- cubic Ca2Ge, Cr on the Ca site (CrCa): HSE06 hybrid DFT ε(0/1+) − E_v 0.27 eV, E_c − ε(0/1+) 0.76 eV, ε(1-/0) − E_v 0.64 eV, E_c − ε(1-/0) 0.39 eV
- ferroelectric LiNbO3 in R3c, Nb on Li's site: HSE06 hybrid DFT ε(3+/4+) − E_v 3.75 eV, E_c − ε(3+/4+) 1.37 eV, ε(2+/3+) − E_v 3.83 eV, E_c − ε(2+/3+) 1.29 eV
- α-SrSiO3, O-site vacancy (VO), site 8f at 0.22 0.41 0.38: DD-RSH-CAM (remark: further charges may be stable) ε(0/1+) − E_v 4.75 eV, E_c − ε(0/1+) 4.18 eV
- 4H-SiC, W interstitial (W(i)): DD-RSH-CAM ε(0/1+) − E_v 2.07 eV
- Ta2BaO6 in P-31m, #162, Ta-site vacancy (VTa): HSE06 hybrid DFT ε(5-/4-) − E_v 3.36 eV, E_c − ε(5-/4-) 2.57 eV
- ZnGeAsP in Cc, #9, Al on the Ge site (AlGe): HSE06 hybrid DFT ε(1-/0) − E_v 0.03 eV, E_c − ε(1-/0) 1.58 eV
- Al7BN8 in Cm, interstitial C: DD-RSH-CAM ε(2-/1-) − E_v 4.42 eV, E_c − ε(2-/1-) 1.54 eV
- VTaO5 in P21/c, #14, O self-interstitial (O(i)): r2SCAN with HSE06 band edges ε(1+/2+) − E_v 0.61 eV, E_c − ε(1+/2+) 2.99 eV, ε(0/1+) − E_v 1.56 eV, E_c − ε(0/1+) 2.04 eV, ε(2-/0) − E_v 2.08 eV, E_c − ε(2-/0) 1.52 eV
- BeHgS2 in Pna21, #33, Al on the Be site (AlBe): HSE06 hybrid DFT ε(0/1+) − E_v 2.56 eV, E_c − ε(0/1+) 0.02 eV
- BGO (Bi4Ge3O12), Sn on the Bi site (SnBi): r2SCAN with HSE06 band edges ε(0/1+) − E_v 2.16 eV, E_c − ε(0/1+) 2.79 eV, ε(1-/0) − E_v 2.37 eV, E_c − ε(1-/0) 2.59 eV
- pyrochlore Sn2Lu2O7, O-site vacancy (VO), site 48f at 0.41 0.12 0.12: DD-RSH-CAM (remark: further charges may be stable) ε(0/2+) − E_v 3.43 eV, E_c − ε(0/2+) 2.21 eV
- AlN, C–Zr complex (CN–ZrAl): HSE06 hybrid DFT ε(1+/3+) − E_v 0.03 eV, E_c − ε(1+/3+) 5.56 eV, ε(0/1+) − E_v 1.14 eV, E_c − ε(0/1+) 4.46 eV, ε(1-/0) − E_v 5.50 eV, E_c − ε(1-/0) 0.10 eV
- Cu2MgSiS4 in Pmn21, Cu vacancy: r2SCAN with HSE06 band edges ε(1-/0) − E_v 0.21 eV, E_c − ε(1-/0) 2.85 eV
- BaS2 in C2/c, #15, As on the S site (AsS): DD-RSH-CAM ε(0/1+) − E_v 1.21 eV, E_c − ε(0/1+) 2.26 eV, ε(1-/0) − E_v 2.03 eV, E_c − ε(1-/0) 1.44 eV
- AlAgSiSe4 in I-4, #82, antisite Se on the Al sublattice (SeAl): HSE06 hybrid DFT ε(0/1+) − E_v 0.63 eV, E_c − ε(0/1+) 2.31 eV, ε(1-/0) − E_v 1.16 eV, E_c − ε(1-/0) 1.78 eV, ε(3-/1-) − E_v 2.41 eV, E_c − ε(3-/1-) 0.53 eV
- Sc2S3 in P-1, #2, Hf on the Sc site (HfSc), site 2i at 0.33 0.84 0.48: HSE06 hybrid DFT ε(0/1+) − E_v 2.19 eV, E_c − ε(0/1+) 0.04 eV
- Ti5BaO11 in P21/c, #14, Ba-site vacancy (VBa): HSE06 hybrid DFT (remark: further charges may be stable) ε(2+/3+) − E_v 1.07 eV, E_c − ε(2+/3+) 3.30 eV, ε(2-/2+) − E_v 1.50 eV, E_c − ε(2-/2+) 2.87 eV
- beta-TiAl2O5 in Cmcm, #63, Co on the Ti site (CoTi): HSE06 hybrid DFT (remark: further charges may be stable) ε(2-/1-) − E_v 3.05 eV, E_c − ε(2-/1-) 1.70 eV
- pyrite-type PtAs2, H interstitial (H(i)): HSE06 hybrid DFT ε(0/1+) − E_v 0.61 eV, E_c − ε(0/1+) 0.00 eV
- ScBiTe3 in R3m, #160, Sn on the Bi site (SnBi): r2SCAN+rVV10 with HSE06 band edges ε(1-/0) − E_v 0.01 eV, E_c − ε(1-/0) 1.28 eV
- Ca5Si2O8(CO3) in P21/c, La on Ca's site, site 4e at 0.04 0.06 0.26: r2SCAN with HSE06 band edges ε(1-/1+) − E_v 4.81 eV, E_c − ε(1-/1+) 1.58 eV
- GaZn2AgSe4 in I-42m, #121, H interstitial (H(i)): HSE06 hybrid DFT ε(1-/1+) − E_v 1.56 eV, E_c − ε(1-/1+) 0.27 eV
- TiSnO4 in I41md, interstitial Ti: HSE06 hybrid DFT ε(3+/4+) − E_v 2.85 eV, E_c − ε(3+/4+) 0.58 eV
- olivine-type Ca2SiSe4, Si self-interstitial (Si(i)): r2SCAN+rVV10 with HSE06 band edges ε(2+/4+) − E_v 0.23 eV, E_c − ε(2+/4+) 3.23 eV, ε(0/2+) − E_v 1.37 eV, E_c − ε(0/2+) 2.08 eV, ε(1-/0) − E_v 2.35 eV, E_c − ε(1-/0) 1.11 eV